Computed values

Cu3Cd(OH)6Cl2 (#166)
functional: r2SCAN+rVV10
volume per atom: 11.0 Å³/atom

Zr2SiP3 (#115)
functional: LDA
volume per atom: 16.1 Å³/atom